Formula & Space group & System & lab value & Theory & Remark & Result \\
\hline
Cr2O5P & C2/c, No. 15 & - & - & r2SCAN+U & - & constant-volume heat capacity (Cv, 50 K) 15.2 J/(mol K); constant-volume heat capacity (Cv, 100 K) 48.8 J/(mol K); constant-volume heat capacity (Cv, 200 K) 102.4 J/(mol K); constant-volume heat capacity (Cv, 298 K) 133.6 J/(mol K); constant-volume heat capacity (Cv, 600 K) 175.2 J/(mol K); constant-volume heat capacity (Cv, 1000 K) 189.6 J/(mol K) \\
ZrTa2Te6 & C2/m & - & - & r2SCAN+rVV10 & - & hull distance 42 meV atom⁻¹; atomisation energy per atom 4.78 eV atom⁻¹; DOS(E_F) 0.61 per eV per atom; γ_band 12.96 mJ/(mol K²); mass density 7.93 g cm⁻³; formation energy per atom including spin-orbit coupling -0.591 eV atom⁻¹ \\
RuW2Ta2 & Fmmm, No. 69 & - & - & PBEsol+DMFT & - & electronic specific-heat coefficient γ 9.165 mJ/(mol K²) \\
PuPa4O10 & R-3m, No. 166 & - & - & r²SCAN & - & hull distance 12 meV atom⁻¹; atomisation energy per atom 7.66 eV atom⁻¹; DOS(E_F) 0.43 per eV per atom; γ_band 15.2 mJ/(mol K²); mass density 10.79 g cm⁻³; formation energy per atom including spin-orbit coupling -3.864 eV atom⁻¹ \\
Mg2CaAs2 & P-3m1, No. 164 & - & - & r²SCAN & - & constant-volume heat capacity (Cv, 50 K) 27.5 J/(mol K); constant-volume heat capacity (Cv, 100 K) 71.5 J/(mol K); constant-volume heat capacity (Cv, 200 K) 105.5 J/(mol K); constant-volume heat capacity (Cv, 298 K) 115.5 J/(mol K); constant-volume heat capacity (Cv, 600 K) 122.5 J/(mol K); constant-volume heat capacity (Cv, 1000 K) 124.0 J/(mol K) \\
Ru4CoAl5 & P4/mmm & - & - & PBEsol+DMFT & - & electronic specific-heat coefficient γ 20.12 mJ/(mol K²) \\
Pd3AgF9 & C2/c, No. 15 & - & - & r²SCAN & - & hull distance 103 meV atom⁻¹; atomisation energy per atom 3.11 eV atom⁻¹; DOS(E_F) 0.16 per eV per atom; γ_band 4.9 mJ/(mol K²); mass density 4.94 g cm⁻³ \\
InY2N & P63/mmc, No. 194 & - & - & r²SCAN & - & hull distance 100 meV atom⁻¹; atomisation energy per atom 5.06 eV atom⁻¹; DOS(E_F) 0.53 per eV per atom; γ_band 5.04 mJ/(mol K²); mass density 6.00 g cm⁻³ \\
PtSn2VSe8 & P3m1, No. 156 & - & - & PBEsol+DMFT & - & electronic specific-heat coefficient γ 61.32 mJ/(mol K²) \\
Zn2Zr6Sc & C2/m, No. 12 & - & - & r²SCAN & - & hull distance 65 meV atom⁻¹; atomisation energy per atom 4.67 eV atom⁻¹; DOS(E_F) 0.88 per eV per atom; γ_band 18.72 mJ/(mol K²); mass density 6.23 g cm⁻³ \\
Ti2Zr2O & P4/mmm & +1.6% biaxial strain in the (110) plane & - & PBEsol+DMFT & - & electronic specific-heat coefficient γ 15.520 mJ/(mol K²) \\
a-Fe-B-Ni (12 at.% B and 7 at.% Ni, balance Fe) & - & - & - & r²SCAN & a learned potential made the glass & vibrational entropy at 300 K 3.24 k_B per atom; zero-point energy 43.5 meV atom⁻¹ \\
VHf3N & Cmcm, No. 63 & - & - & PBEsol+DMFT & - & electronic specific-heat coefficient γ 22.775 mJ/(mol K²) \\
Co3Hf & Pm-3m, No. 221 & constrained to the HfIr3 lattice & - & PBEsol+DMFT & - & electronic specific-heat coefficient γ 62.88 mJ/(mol K²) \\
Al2GaPt9 & P4/mmm, No. 123 & - & - & r²SCAN & - & hull distance 16 meV atom⁻¹; atomisation energy per atom 5.73 eV atom⁻¹; DOS(E_F) 0.69 per eV per atom; γ_band 19.4 mJ/(mol K²); mass density 17.59 g cm⁻³; formation energy per atom including spin-orbit coupling -0.611 eV atom⁻¹ \\
TaFeKS3 & P21/m, No. 11 & - & - & r²SCAN & - & hull distance 17 meV atom⁻¹; atomisation energy per atom 4.88 eV atom⁻¹; DOS(E_F) 0.04 per eV per atom; γ_band 0.54 mJ/(mol K²); mass density 5.01 g cm⁻³; formation energy per atom including spin-orbit coupling -1.153 eV atom⁻¹ \\
CoIn2 & Fddd & (010) surface, 4.7 Å film & - & PBEsol+DMFT & - & electronic specific-heat coefficient γ 10.605 mJ/(mol K²) \\
Hf2Ni9Ge & R3m & - & - & PBEsol+DMFT at 600 K with a fixed double counting & - & DMFT magnetic-ion character of the band-edge states (lesser of the two edge values, 0 if there is no gap or a broad band defines it) 0.00 %; electronic heat capacity coefficient by DMFT 19 mJ/(mol K²) \\
Al2CaSe4 & Cccm, No. 66 & - & - & r2SCAN+rVV10 & - & constant-volume heat capacity (Cv, 50 K) 53.9 J/(mol K); constant-volume heat capacity (Cv, 100 K) 103.6 J/(mol K); constant-volume heat capacity (Cv, 200 K) 145.6 J/(mol K); constant-volume heat capacity (Cv, 298 K) 159.6 J/(mol K); constant-volume heat capacity (Cv, 600 K) 170.8 J/(mol K); constant-volume heat capacity (Cv, 1000 K) 172.9 J/(mol K) \\
Au2BaF8 & I-4, No. 82 & - & - & r²SCAN & - & vibrational contribution to the entropy at 50 K 64 J/(mol K); vibrational contribution to the entropy at 100 K 142 J/(mol K); vibrational contribution to the entropy at 200 K 263 J/(mol K); vibrational contribution to the entropy at 298 K 350 J/(mol K); vibrational contribution to the entropy at 600 K 525 J/(mol K); vibrational contribution to the entropy at 1000 K 660 J/(mol K) \\
La3CoCu & P-1 & - & - & r²SCAN & - & hull distance 65 meV atom⁻¹; atomisation energy per atom 4.12 eV atom⁻¹; DOS(E_F) 0.89 per eV per atom; γ_band 10.55 mJ/(mol K²); mass density 6.58 g cm⁻³ \\
hcp copper (Cu) & - & - & Cu (Fm-3m): standard entropy 33.2 J/(mol K) (298 K) & PBEsol & - & S(298.15 K) 31.74 J/(mol K) \\
KCdAu3C6N6 & P312, No. 149 & - & - & r²SCAN & - & vibrational contribution to the entropy at 50 K 97 J/(mol K); vibrational contribution to the entropy at 100 K 206 J/(mol K); vibrational contribution to the entropy at 200 K 372 J/(mol K); vibrational contribution to the entropy at 298 K 495 J/(mol K); vibrational contribution to the entropy at 600 K 740 J/(mol K); vibrational contribution to the entropy at 1000 K 933 J/(mol K) \\
half-Heusler BiCoZr & - & - & - & r²SCAN & - & vibrational contribution to the entropy at 50 K 9.6 J/(mol K); vibrational contribution to the entropy at 100 K 33.3 J/(mol K); vibrational contribution to the entropy at 200 K 73.5 J/(mol K); vibrational contribution to the entropy at 298 K 101.1 J/(mol K); vibrational contribution to the entropy at 600 K 151.8 J/(mol K); vibrational contribution to the entropy at 1000 K 189.6 J/(mol K) \\